At the PBEsol level, WMo2 [I4/mmm] shows a Debye temperature (elastic) of 425.6 K. At the PBEsol level, TaIrRh2 [P4/mmm, tetragonal] shows a Debye temperature (elastic) of 455.3 K. According to r²SCAN, LiAgGe [P63/mmc, hexagonal] has a Debye temperature (elastic) of 241.0 K. According to MACE-MPA-0 (machine-learned potential), 3C-SiC [F-43m, cubic] has a Debye temperature (elastic) of 1064 K. Experimentally, it has a Debye temperature of 1200 K (3C).